We ran GGA-PBE on BaSr₂Ti₂SnO₉ (space group P3m1, no. 156) and found that its unit cell volume (Z = 1) is 195.5 Å³ and its volume per atom is 13.03 Å³. When Cu₂Fe₅(PO₄)₆ (space group P1̄, no. 2) is calculated with r2SCAN+U, the volume of the conventional unit cell (37 atoms) is 409.2 Å³.